Computed values

Mn3Al4Cr2O12 (space group C2/m); r2SCAN+U; electron effective mass along c: 1.6 m0; effective mass of electrons along the crystallographic b axis: 3.5 m0; effective electron mass along a*: 40 m0
BaVAs2O8 (space group P21/c, No. 14); r2SCAN+U; conduction-band effective mass at 6° from [101]: 20 m0; effective mass of electrons along the crystallographic b axis: 32 m0
RbLiPbCl4 (space group P21/m, No. 11); r2SCAN+rVV10; effective mass of electrons along the crystallographic b axis: 0.77 m0; electron effective mass at 4° from the c axis: 2.6 m0; me* (4° from a*): 6.0 m0
KCmS2 (space group R-3m, No. 166); r2SCAN+rVV10; me* in the ab plane: 0.62 m0; electron effective mass along c: 0.81 m0
C17H12Mn2O5 (space group Pmn21, No. 31); r2SCAN+rVV10; effective mass of electrons along the crystallographic b axis: 6.2 m0; electron effective mass along c: 43 m0
Ca2Ru3O8 (space group C2/m, No. 12); r²SCAN; electron effective mass at 8° from the c axis: 2.4 m0; me* (8° from a*): 9.5 m0; effective mass of electrons along the crystallographic b axis: 22 m0
NaTlBr2 (space group R-3m, No. 166); r2SCAN+rVV10; me* in the ab plane: 0.61 m0; electron effective mass along c: 0.47 m0
CuCoCrF6 (space group P-31c, No. 163); r2SCAN+U; me* in the ab plane: 9.2 m0; electron effective mass along c: 4.3 m0
Ba2AsAt (space group R-3m, No. 166); r2SCAN+rVV10; me* in the ab plane: 0.43 m0; electron effective mass along c: 0.48 m0
Na6GaF12 (space group R-3); r²SCAN; me* in the ab plane: 4.3 m0; electron effective mass along c: 3.1 m0
C8H12Cl2N4Zn (space group P-1, No. 2); r2SCAN+rVV10; conduction-band effective mass at 6° from [1−10]: 1.6 m0; conduction-band effective mass at 21° from [110]: 3.9 m0
BaSrGeO4 (space group P212121); r²SCAN; effective mass of electrons along the crystallographic b axis: 0.41 m0; electron effective mass along c: 0.42 m0; electron effective mass along a: 0.43 m0
C16H16BrF3O2 (space group P21, No. 4); r2SCAN+rVV10; effective mass of electrons along the crystallographic b axis: 5.7 m0
Pr2NpO6 (space group Pnnm, No. 58); r²SCAN; effective mass of electrons along the crystallographic b axis: 4.1 m0; electron effective mass along c: 14 m0; electron effective mass along a: 25 m0
InVBr2F (space group P4/mmm); r2SCAN+U; me* in the ab plane: 0.32 m0; electron effective mass along c: 0.17 m0
marcasite-type RuSb2; r²SCAN; electron effective mass along a: 0.54 m0; electron effective mass along c: 0.60 m0; effective mass of electrons along the crystallographic b axis: 1.8 m0
SrLaTiO4 (space group Aem2, No. 39); r2SCAN+U; electron effective mass along c: 1.1 m0; electron effective mass along a: 1.1 m0; effective mass of electrons along the crystallographic b axis: 1.2 m0
SrO (space group P63/mmc); r²SCAN; me* in the ab plane: 0.38 m0; electron effective mass along c: 0.53 m0; vs measured: SrO (Fm-3m): electron mass 0.77 m_e (polaron, Hall mobility)
K5HF4 (space group C2/m); r²SCAN; effective mass of electrons along the crystallographic b axis: 0.68 m0; effective mass mn* for electrons 9° away from the a axis: 0.74 m0; effective mass of electrons at an angle of 9° to the normal of the ab plane: 1.8 m0
C16H8F3NS3 (space group P-1, No. 2); r2SCAN+rVV10; conduction-band effective mass at 27° from [101]: 2.4 m0; conduction-band effective mass at 28° from [10−1]: 4.1 m0
K2HgGeSe4 (space group I-42m, No. 121); r2SCAN+rVV10; me* in the ab plane: 0.47 m0; electron effective mass along c: 0.40 m0
C6H9NO3 (space group Pca21); r2SCAN+rVV10; electron effective mass along c: 2.9 m0; effective mass of electrons along the crystallographic b axis: 26 m0; electron effective mass along a: 33 m0
RbTlAu2Se2 (space group Amm2); r2SCAN+rVV10; electron effective mass along c: 0.24 m0; effective mass of electrons along the crystallographic b axis: 1.5 m0; electron effective mass along a: 1.5 m0
Na2BrCl (space group R-3m); r²SCAN; me* in the ab plane: 0.38 m0; electron effective mass along c: 0.37 m0